Fe2PtPd (P4/mmm, tetragonal), +0.8% equibiaxial strain in (001) by DFT-HSE06 -> density of states within about 0.2 eV of the Fermi level 0.395 states/eV per atom, spin polarisation near the Fermi level -60.21 %, largest spin moment on one atom 3.534 μB, energy relative to the unstrained cell 1.398 meV/atom, mean in-plane stress, positive in tension 1.511 GPa